{"formula": "BaDy2NiO5", "sg": "Immm", "case": "(011) surface, ending in half a plane of Ba over O", "xc": "r2SCAN+U", "outer atoms move out from slab middle (Ba) [Å]": -0.21}
{"formula": "CuNbO3", "sg": "P21/c", "case": "at 300 K", "xc": "r2SCAN", "lattice thermal conductivity (a) [W/(m K)]": 3.8, "lattice thermal conductivity (b) [W/(m K)]": 3.4, "lattice thermal conductivity (c) [W/(m K)]": 2.7}
{"formula": "GaAlSb2", "sg": "P-4m2", "case": "self-trapped hole polaron", "xc": "r2SCAN+rVV10", "remark": "no self-trapped carrier was found", "trapping energy [eV]": 0.00}
{"formula": "Ni5Pd2Pt5", "sg": "C2/m", "xc": "r2SCAN", "formation energy [eV per atom]": -0.1}
{"formula": "Ti4TaGe3(10-12) slab", "sg": "P-31m", "xc": "r2SCAN", "surface energy [J/m²]": 2.0}
{"formula": "YBiSe(100) slab", "sg": "P4/nmm", "case": "4.2 Å film", "xc": "r2SCAN", "surface energy [J/m²]": 0.2}
{"formula": "Li4CuTeO6", "sg": "C2", "xc": "r2SCAN", "formation energy [eV per atom]": -1.7}
{"formula": "BaSr3Ta4Ir4", "sg": "I4mm", "xc": "PBEsol", "formation energy [eV per atom]": -0.3}
{"formula": "La3AgGa2", "sg": "P4/mmm", "xc": "r2SCAN", "unscreened plasma energy of free electrons [eV]": 3.35, "least unscreened plasma energy over polarisations [eV]": 3.05, "lowest plasmon [eV]": 11.11, "plasmonic quality −ε1/ε2 at 633 nm": 0.30, "sunlight absorbed by an opaque piece [%]": 38, "daylight through a 10 nm film [%]": 23}
{"formula": "K6TlBr8", "sg": "P-31m", "xc": "r2SCAN+rVV10", "distance to the next valence band of its spin [eV]": 0.81}
{"formula": "Y3CuSiS7", "sg": "P63", "case": "mobile electrons", "xc": "r2SCAN + spin-orbit coupling", "Seebeck coefficient at 900 K (doping 1e+18 per cm³) [μV/K]": -644, "Seebeck coefficient at 900 K (doping 1e+19 per cm³) [μV/K]": -446, "Seebeck coefficient at 900 K (doping 1e+20 per cm³) [μV/K]": -249, "Seebeck coefficient at 900 K (doping 1e+21 per cm³) [μV/K]": -61}
{"formula": "BaSrTe2", "sg": "R-3m", "xc": "r2SCAN+rVV10 and r2SCAN", "electron Frohlich coupling": 1.57, "electron polaron binding [meV]": 30, "electron polaron mass [m_e]": 0.51, "hole Frohlich coupling": 1.78, "hole polaron binding [meV]": 34, "hole polaron mass [m_e]": 0.74}
{"formula": "TiMo5", "sg": "Cmmm", "xc": "r2SCAN", "remark": "metallic, and in good metals electrons carry most of the heat", "bulk over shear modulus": 2.25, "longitudinal sound speed [km/s]": 6.45, "transverse sound speed [km/s]": 3.41, "mean sound speed [km/s]": 3.81, "Debye temperature [K]": 454, "minimum lattice thermal conductivity [W/(m K)]": 1.2}
{"formula": "NaCmMo2O8", "sg": "I-4", "xc": "r2SCAN", "nearest neighbours (Mo–O) [Å]": 1.78, "nearest neighbours (Cm–O) [Å]": 2.43, "nearest neighbours (Na–O) [Å]": 2.49}
{"formula": "Rb3GeSe3", "sg": "C2/m", "xc": "r2SCAN+rVV10", "mean electron effective mass [electron masses]": 0.67}
{"formula": "Sc2Ir5GeSi2", "sg": "P4/mbm", "xc": "r2SCAN", "quadrupole coupling size (Ge) [MHz]": 3.03, "highest NQR line (Ge) [MHz]": 0.505, "field gradient Vzz (Si) [×10²¹ V/m²]": -1.89}
{"formula": "cristobalite-type BPO4", "sg": "I-4", "case": "Ge on B's site, in the growth that favours it most", "xc": "r2SCAN with HSE06 band edges", "remark": "further charges may be stable", "formation energy with Fermi level at valence band top (charge +1) [eV]": -2.80, "formation energy with Fermi level at valence band top (charge 0) [eV]": 2.62, "formation energy with Fermi level at valence band top (charge -1) [eV]": 8.26}
{"formula": "W3CoB3", "sg": "Cmcm", "xc": "r2SCAN", "interband ε2 (3 eV)": 16, "interband ε2 (5 eV)": 13}
{"formula": "Fr4US5", "sg": "I4", "xc": "r2SCAN+rVV10", "mean Bader charge (Fr) [e]": 0.81, "mean Bader charge (U) [e]": 2.16, "mean Bader charge (S) [e]": -1.08}
{"formula": "Zr2AuCu", "sg": "P4/mmm", "xc": "PBEsol", "formation energy [eV per atom]": -0.3}
{"formula": "NbPd2", "case": "slab cut parallel to the (110) plane, about 9 Å thick", "xc": "r2SCAN", "density of states within about 0.2 eV of the Fermi level [states/eV per atom]": 0.707}
{"formula": "Ti4Zn3In", "sg": "P4/mmm", "xc": "r2SCAN", "states at the Fermi level per eV per atom of its element (Ti 3d)": 0.55, "states at the Fermi level per eV per atom of its element (Zn 3d)": 0.011, "states at the Fermi level per eV per atom of its element (In 5s)": 0.006, "states at the Fermi level per eV per atom of its element (In 5p)": 0.16}
{"formula": "Sc2Pd3In2", "sg": "R-3m", "xc": "N12", "formation energy [eV per atom]": -0.7}
{"formula": "Rb2KReO4", "sg": "I-4", "xc": "HSE06", "calculated band gap [eV]": 3.2}